formula; space group; theory; clamped-ion dielectric permittivity ε(∞); ε0 − ε∞; real part of the refractive index; refractive index anisotropy (Δn); normal-incidence reflectance below the band gap; high-frequency polarizability α∞ [Å³ per formula unit]
tetragonal Ba2AuInO4; P4/mmm, no. 123; DFT-r2SCAN; 4.43; 14.9; 2.10; 0.138; 0.127; 18.8